| formula | space group | functional | E above hull [meV/atom] | E_coh [eV atom⁻¹] | total DOS at the Fermi energy [per eV per atom] | γ_band [mJ/(mol K²)] | volumetric mass density [g cm⁻³] | DFT+SOC formation energy [eV atom⁻¹] |
|---|---|---|---|---|---|---|---|---|
| La2TiPd4Sb3 | P-4m2 | r2SCAN meta-GGA | 93 | 4.59 | 0.41 | 9.6 | 8.37 | -0.923 |
| TaMo₃ | Cmmm, orthorhombic | r2SCAN meta-GGA | 11 | 6.34 | 0.47 | 4.40 | 12.06 | -0.133 |